Y$_{5}$InN$_{6}$ [No. 10], (010) in-plane biaxial strain of +0.8%; PBEsol (remark: without LO-TO splitting); ω$_{max}$(Γ) 558 cm^-1
Y2C3N6 [C2/m]; r2SCAN (remark: without LO-TO splitting); ω$_{max}$(Γ) 2105 cm^-1
Bi$_{2}$NiGaO$_{6}$ [No. 146]; r²SCAN+U (remark: without LO-TO splitting); ω$_{max}$(Γ) 619 cm^-1
SrHf$_{4}$(PO$_{4}$)$_{6}$ [No. 148]; r2SCAN (remark: without LO-TO splitting); ω$_{max}$(Γ) 1222 cm^-1
In$_{3}$Ga$_{3}$As$_{2}$Sb$_{4}$ [No. 156], cell parameters taken from In$_{3}$Al$_{3}$As$_{2}$Sb$_{4}$; r2SCAN (remark: without LO-TO splitting); ω$_{max}$(Γ) 246 cm^-1
FeNi$_{2}$ZnN [No. 123]; PBEsol (remark: without LO-TO splitting); ω$_{max}$(Γ) 643 cm^-1
GaAlO$_{3}$ [No. 160], external pressure of 1.5 GPa; rev-vdW-DF2 (remark: without LO-TO splitting); ω$_{max}$(Γ) 751 cm^-1
La$_{3}$SbBiAs [No. 15]; r2SCAN (remark: without LO-TO splitting); ω$_{max}$(Γ) 149 cm^-1
RuLaCa₂O₆ [Pc, #7]; r2SCAN (remark: without LO-TO splitting); ω$_{max}$(Γ) 700 cm^-1
BaPdGe$_{3}$ [No. 107], uniaxial [110] strain of -3%, laterally clamped; r2SCAN (remark: without LO-TO splitting); ω$_{max}$(Γ) 213 cm^-1
LiCuO [No. 139]; r2SCAN (remark: without LO-TO splitting); ω$_{max}$(Γ) 627 cm^-1
CrSO$_{4}$·5H$_{2}$O [No. 2]; r²SCAN+U+rVV10 (remark: without LO-TO splitting); ω$_{max}$(Γ) 3654 cm^-1